Simulation summary

[vdW-DF3-opt2] Li4Bi2O (Cmmm, #65): calculated band gap = 0.00 eV
[r2SCAN+rVV10] Ba3U2SnS9 (P-3m1, #164): distance to the next valence band of its spin = 0.63 eV
[HSE06+D3(BJ)] MgHg2ZnO4 (Pmm2, #25), on the lattice of MgCd2ZnO4: density of states within about 0.2 eV of the Fermi level = 0.060 states/eV per atom
[r2SCAN] Ac2(CN2)NCl (Cmmm): mean Bader basin volume (Ac) = 24.0 Å³, mean Bader basin volume (C) = 7.2 Å³, mean Bader basin volume (N) = 17.9 Å³, mean Bader basin volume (Cl) = 31.5 Å³
[r2SCAN] V4Ge2C (Pbam, #55): interband ε2 (3 eV) = 13, interband ε2 (5 eV) = 12
[r2SCAN+U] Zn3Mn2O7 (Cmc21, #36): mean Bader basin volume (Zn) = 8.8 Å³, mean Bader basin volume (Mn) = 6.7 Å³, mean Bader basin volume (O) = 10.7 Å³
[r2SCAN] Hf3Mn3Ru4Ir2 (P4/mmm, #123): net magnetic moment = 0.98 μB per atom
[r2SCAN + spin-orbit coupling] silicon monotelluride (Cmc21, #36) (remark: The undoped crystal's own electrons and holes change the coefficient by 10 μV/K or more up to 10¹⁸ per cm³ at 600 K and up to 10¹⁹ at 900 K, and the second set's often at heavier doping and lower temperature too. Those values, of which some even have their sign reversed, hang on the gap, and on giving electrons and holes the same relaxation time. r2SCAN usually makes a gap too narrow. HSE06 gives these bands a gap of 0.91 eV): undoped conductivity over relaxation time (a, 300 K) = 1.4e-05 ×10¹⁸ per Ω m s, undoped conductivity over relaxation time (a, 600 K) = 0.017 ×10¹⁸ per Ω m s, undoped conductivity over relaxation time (a, 900 K) = 0.22 ×10¹⁸ per Ω m s, undoped conductivity over relaxation time (b, 300 K) = 1.8e-05 ×10¹⁸ per Ω m s, undoped conductivity over relaxation time (b, 600 K) = 0.019 ×10¹⁸ per Ω m s, undoped conductivity over relaxation time (b, 900 K) = 0.22 ×10¹⁸ per Ω m s
[r2SCAN] BiMgIO6 (P312, #149): bulk modulus = 130 GPa
[r2SCAN+rVV10] PrPdSb2 (P4/nmm): absorption of a small sphere in water (400 to 700 nm) = 20 μm²/μm³, absorption of a small sphere in water (700 to 1350 nm) = 5.5 μm²/μm³
[r2SCAN] AuSnSb (P3m1, #156): elastic constant C13 = 55.89 GPa, elastic constant C33 = 90.32 GPa, elastic constant C44 = 34.03 GPa, Poisson's ratio (Hill average) = 0.363, longitudinal speed of sound in a polycrystal = 2.985 km/s, transverse speed of sound in a polycrystal = 1.383 km/s
[r2SCAN+U+rVV10] Rb2NiCl6 (Fm-3m): mean on site force constant (Rb) = 31 N/m, mean on site force constant (Ni) = 304 N/m, mean on site force constant (Cl) = 79 N/m